{"formula": "HfZr6Al", "sg": "P4/mmm", "xc": "DFT-r2SCAN", "mean Bader atomic volume of hafnium [Å3]": 25.8, "mean Bader atomic volume of zirconium [Å3]": 21.0, "mean Bader atomic volume of aluminum [Å3]": 24.7}
{"formula": "Sr2Cu3O2Se2", "sg": "I4/mmm", "xc": "DFT-r2SCAN", "mean Bader atomic volume of strontium [Å3]": 16.8, "mean Bader atomic volume of copper [Å3]": 12.6, "mean Bader atomic volume of oxygen [Å3]": 12.7, "mean Bader atomic volume of selenium [Å3]": 26.6}
{"formula": "YMgAg2", "sg": "Fm-3m", "xc": "DFT-r2SCAN", "mean Bader atomic volume of yttrium [Å3]": 16.0, "mean Bader atomic volume of magnesium [Å3]": 7.3, "mean Bader atomic volume of silver [Å3]": 30.5}
{"formula": "Hf-Ni-Ag compound Hf2Ni2Ag", "sg": "P4/mbm", "xc": "DFT-r2SCAN", "mean Bader atomic volume of hafnium [Å3]": 13.8, "mean Bader atomic volume of nickel [Å3]": 16.2, "mean Bader atomic volume of silver [Å3]": 20.3}
{"formula": "Ba2CuF6", "sg": "Cmce", "xc": "DFT-r2SCAN", "mean Bader atomic volume of barium [Å3]": 23.1, "mean Bader atomic volume of copper [Å3]": 9.0, "mean Bader atomic volume of fluorine [Å3]": 13.5}
{"formula": "Cu-Au-Zn compound Cu3Au2Zn8", "sg": "Cmmm", "xc": "DFT-r2SCAN", "mean Bader atomic volume of copper [Å3]": 13.4, "mean Bader atomic volume of gold [Å3]": 24.2, "mean Bader atomic volume of zinc [Å3]": 14.2}
{"formula": "MgZr2Ru5Si2 (magnesium zirconium ruthenium silicide)", "sg": "P4/mbm", "xc": "DFT-r2SCAN", "mean Bader atomic volume of magnesium [Å3]": 5.2, "mean Bader atomic volume of zirconium [Å3]": 13.3, "mean Bader atomic volume of ruthenium [Å3]": 20.4, "mean Bader atomic volume of silicon [Å3]": 9.5}
{"formula": "Ca2NiGa7", "sg": "P-4m2", "xc": "DFT-r2SCAN", "mean Bader atomic volume of calcium [Å3]": 14.3, "mean Bader atomic volume of nickel [Å3]": 17.4, "mean Bader atomic volume of gallium [Å3]": 20.1}